Computed values

Crystal & Symmetry & Theory & Result \\
\hline
W2IrPt & Pmmm & r²SCAN & second-order elastic constant C44 219 GPa; second-order elastic constant C55 92.9 GPa; second-order elastic constant C66 226 GPa \\
Cr2(PO4)(P2O7) & C2/c, no. 15 & r2SCAN+U & second-order elastic constant C11 142 GPa; second-order elastic constant C12 61.9 GPa; second-order elastic constant C13 39.8 GPa; second-order elastic constant C22 192 GPa; second-order elastic constant C23 77.3 GPa; second-order elastic constant C33 149 GPa \\
CaYCuZn & P4mm, no. 99 & r²SCAN & second-order elastic constant C11 83.9 GPa; second-order elastic constant C12 31.1 GPa; second-order elastic constant C13 32.2 GPa; second-order elastic constant C33 90.2 GPa; second-order elastic constant C44 27.9 GPa; second-order elastic constant C66 32.6 GPa \\
CuZn2TeO6 & P21/c & r²SCAN & second-order elastic constant C44 55.6 GPa; second-order elastic constant C55 79.1 GPa; second-order elastic constant C66 70.6 GPa; second-order elastic constant C15 11.3 GPa; second-order elastic constant C25 26.7 GPa; second-order elastic constant C35 -7.0 GPa \\
C5H5Cl2CuNO & P21/c, no. 14 & r2SCAN+rVV10 & second-order elastic constant C44 6.5 GPa; second-order elastic constant C55 10.4 GPa; second-order elastic constant C66 11.9 GPa; second-order elastic constant C15 -5.5 GPa; second-order elastic constant C25 -5.4 GPa; second-order elastic constant C35 0.0 GPa \\
shannonite (Pb2O(CO3)) & - & r²SCAN & second-order elastic constant C44 14.4 GPa; second-order elastic constant C55 18.7 GPa; second-order elastic constant C66 13.8 GPa \\
YTa7O19 & P-6c2 & r²SCAN & second-order elastic constant C11 282 GPa; second-order elastic constant C12 236 GPa; second-order elastic constant C13 98.6 GPa; second-order elastic constant C33 389 GPa; second-order elastic constant C44 77.2 GPa \\
Ti6AuGa & Pm-3, no. 200 & r²SCAN & second-order elastic constant C11 244 GPa; second-order elastic constant C12 74.2 GPa; second-order elastic constant C44 68.1 GPa \\
CaMn6Ge6 & P6/mmm, no. 191 & r²SCAN & second-order elastic constant C11 243 GPa; second-order elastic constant C12 54.3 GPa; second-order elastic constant C13 58.7 GPa; second-order elastic constant C33 281 GPa; second-order elastic constant C44 78.1 GPa \\
Sr4N2IBr & R-3m & r2SCAN+rVV10 & second-order elastic constant C11 97.0 GPa; second-order elastic constant C12 31.0 GPa; second-order elastic constant C13 26.9 GPa; second-order elastic constant C33 91.2 GPa; second-order elastic constant C44 29.6 GPa; second-order elastic constant C14 -7.1 GPa \\
Ti3Te & Pm-3m, no. 221 & r²SCAN & second-order elastic constant C11 119 GPa; second-order elastic constant C12 107 GPa; second-order elastic constant C44 88.0 GPa \\
Sr2InGe & P21/m, no. 11 & r²SCAN & second-order elastic constant C46 3.1 GPa \\
CuFe2V3O12 & P-1 & r2SCAN+U & second-order elastic constant C11 205 GPa; second-order elastic constant C12 62.8 GPa; second-order elastic constant C13 69.0 GPa; second-order elastic constant C22 107 GPa; second-order elastic constant C23 41.1 GPa; second-order elastic constant C33 104 GPa \\
Ru2WGa & P4/mmm & r²SCAN & second-order elastic constant C11 392 GPa; second-order elastic constant C12 201 GPa; second-order elastic constant C13 236 GPa; second-order elastic constant C33 355 GPa; second-order elastic constant C44 158 GPa; second-order elastic constant C66 160 GPa \\
Sc2CoCu & P4/mmm, no. 123 & r²SCAN & second-order elastic constant C11 167 GPa; second-order elastic constant C12 59.1 GPa; second-order elastic constant C13 66.7 GPa; second-order elastic constant C33 156 GPa; second-order elastic constant C44 53.0 GPa; second-order elastic constant C66 54.9 GPa \\
Sr3Au3Al2 & Cmcm, no. 63 & r²SCAN & second-order elastic constant C44 18.6 GPa; second-order elastic constant C55 16.2 GPa; second-order elastic constant C66 18.7 GPa \\
Y2Mg3Cu4 & C2/m & r²SCAN & second-order elastic constant C44 38.4 GPa; second-order elastic constant C55 17.1 GPa; second-order elastic constant C66 45.9 GPa; second-order elastic constant C15 1.4 GPa; second-order elastic constant C25 -0.5 GPa; second-order elastic constant C35 -5.3 GPa \\
Cu3NbTeSe3 & R3m, no. 160 & r²SCAN & second-order elastic constant C11 66.9 GPa; second-order elastic constant C12 18.9 GPa; second-order elastic constant C13 25.1 GPa; second-order elastic constant C33 69.2 GPa; second-order elastic constant C44 28.7 GPa; second-order elastic constant C14 3.4 GPa \\
Ba2VF6 & P21/c & r2SCAN+U & second-order elastic constant C44 24.5 GPa; second-order elastic constant C55 17.6 GPa; second-order elastic constant C66 24.7 GPa; second-order elastic constant C15 5.3 GPa; second-order elastic constant C25 -0.8 GPa; second-order elastic constant C35 11.8 GPa \\
Ca3Gd4O9 & R3, no. 146 & r2SCAN and HSE06 & second-order elastic constant C15 4.0 GPa \\
Fe2Pd5 & C2/c, no. 15 & r²SCAN & second-order elastic constant C44 41.0 GPa; second-order elastic constant C55 68.9 GPa; second-order elastic constant C66 46.4 GPa; second-order elastic constant C15 12.7 GPa; second-order elastic constant C25 -16.7 GPa; second-order elastic constant C35 9.1 GPa \\
TiVMnFe & P4mm, no. 99 & r²SCAN & second-order elastic constant C11 207 GPa; second-order elastic constant C12 45.3 GPa; second-order elastic constant C13 37.1 GPa; second-order elastic constant C33 152 GPa; second-order elastic constant C44 76.9 GPa; second-order elastic constant C66 71.9 GPa \\
Ba4CaCu2Fe4F28 & C2, no. 5 & r2SCAN+U & second-order elastic constant C11 84.9 GPa; second-order elastic constant C12 35.5 GPa; second-order elastic constant C13 19.6 GPa; second-order elastic constant C22 84.5 GPa; second-order elastic constant C23 29.9 GPa; second-order elastic constant C33 67.0 GPa \\
SrNiCr2O8 & R-3, no. 148 & r2SCAN+U & second-order elastic constant C15 -1.2 GPa \\